Computed values

- BaLaGaSe4 (P21/m): r2SCAN+rVV10 V/N 28.7 Å³ per atom
- NbAl3 on ZnO(0001): DFT (r2SCAN) energy per unit interface area -2.74 J/m^2
- cristobalite-type GeO<sub>2</sub> (No. 92), point defect Al<sub>Ge</sub>: r2SCAN with HSE06 band edges (remark: further charges may be stable) no-phonon line energy for electron trapping by the defect in charge state 0 3.07 eV, reorganisation energy λ for electron capture by a centre of charge 0 1.22 eV, mean phonon energy ħω for electron capture at q = 0 65 meV, lower-bound Huang-Rhys factor for capture of an electron by the defect with charge 0 18.7, classical barrier for nonradiative electron capture in the 0 charge state 0.70 eV, vertical emission energy for radiative electron capture by the 0 state 1.84 eV
- monoclinic CaYCuTe<sub>3</sub> (calcium yttrium copper telluride) (No. 11): hybrid DFT (HSE06) computed direct band gap 1.08 eV, computed band gap with SOC 0.90 eV, computed E<sub>g</sub>^dir (with SOC) 0.91 eV
- tetragonal ordered AgIn<sub>0.5</sub>Ga<sub>0.5</sub>Se<sub>2</sub> (No. 82), (101) surface, outermost layer Se, subsurface Ga, Se and In, from the bulk band edges: hybrid DFT (HSE06) E<sub>vac</sub> − E<sub>VBM</sub> 6.07 eV
- hexagonal Sc<sub>3</sub>Ru<sub>3</sub>GaGe<sub>2</sub> (scandium ruthenium gallium germanide) (No. 189): DFT (r2SCAN) absorption cross section per particle volume (C<sub>abs</sub>/V) for a small sphere immersed in water, 400 to 700 nm 11 μm²/μm³, absorption cross section per particle volume (C<sub>abs</sub>/V) for a small sphere immersed in water, 700 to 1350 nm 3.6 μm²/μm³
- monoclinic Hf-Pd-Au compound HfPd<sub>2</sub>Au<sub>4</sub> (No. 12): DFT (r2SCAN) elastic constant C<sub>44</sub> 71.5 GPa, elastic constant C<sub>55</sub> 40.2 GPa, elastic constant C<sub>66</sub> 78.5 GPa, elastic constant C<sub>15</sub> 0.3 GPa, elastic constant C<sub>25</sub> -3.1 GPa, elastic constant C<sub>35</sub> 11.0 GPa
- orthorhombic BaCu<sub>5</sub>As<sub>3</sub> (barium copper arsenide) (No. 63): DFT (r2SCAN) real permittivity ε′ at 633 nm 8.4, imaginary part of the dielectric function at 633 nm 10
- tetragonal Ba-Mg-Ga compound Ba<sub>2</sub>MgGa<sub>7</sub> (No. 115): DFT (r2SCAN) orbital-resolved DOS at E<sub>F</sub> for Ba 5d (eV⁻¹ per Ba atom) 0.25, orbital-resolved DOS at E<sub>F</sub> for Ga 4s (eV⁻¹ per Ga atom) 0.036, orbital-resolved DOS at E<sub>F</sub> for Ga 4p (eV⁻¹ per Ga atom) 0.25
- trigonal BaInAlGe<sub>2</sub> (barium indium aluminum germanide) (No. 156): rev-vdW-DF2 V/N 27.7 Å³ per atom
- cubic Sr<sub>2</sub>BiAlO<sub>6</sub> (strontium bismuth aluminum oxide) (No. 225): DFT (r2SCAN) electron effective mass m<sub>n</sub>* (density of states) 0.22 m_e, effective density of states in the conduction band at room temperature 2.7e+18 cm⁻³, energy of the next conduction band above the lowest one 4.93 eV, valence-band hole effective mass 1.8 m_e, effective hole mass for density of states calculations 5.1 m_e, effective valence band density of states (300 K) 2.9e+20 cm⁻³
- La4SnS3 (I4/mmm): r2SCAN+rVV10 intensity reflection coefficient at 450 nm 29 %, intensity reflection coefficient at 550 nm 31 %, intensity reflection coefficient at 633 nm 33 %, intensity reflection coefficient at 650 nm 33 %
- tetragonal ScPt<sub>5</sub>Sb (scandium platinum antimonide) (No. 123), +1.2% uniaxial deformation along [100]: HISS+SOC N(E) within ~0.2 eV of E<sub>F</sub> 0.092 states/eV per atom, E<sub>strain</sub> 1.261 meV atom⁻¹, uniaxial stress σ (positive in tension) 2.028 GPa
- tetragonal ordered Mg<sub>0.25</sub>Cd<sub>0.25</sub>Zn<sub>0.5</sub>Se (No. 121), point defect V<sub>Zn</sub>, under the most favorable growth conditions for the defect: r2SCAN+rVV10 with HSE06 band edges (remark: further charges may be stable) defect formation energy E^f for a mid-gap Fermi level 1.56 eV
- orthorhombic BaGaF<sub>5</sub> (barium gallium fluoride) (No. 19), point defect Zn<sub>Ga</sub>: r2SCAN with HSE06 band edges (remark: further charges may be stable; Its formation energy is below zero at every Fermi level, so either the crystal takes up this defect in bulk, or a competing phase that would limit it isn't listed) acceptor ionization energy (−1/0) 3.62 eV, (−1/0) charge transition level below the CBM 4.92 eV
- cubic Nb<sub>6</sub>GeSb (No. 200), 121Sb Mössbauer spectrum: DFT (r2SCAN) Sb Mössbauer isomer shift with respect to InSb 3.31 mm/s, Sb Mössbauer quadrupole coupling constant e²qQ 0.00 mm/s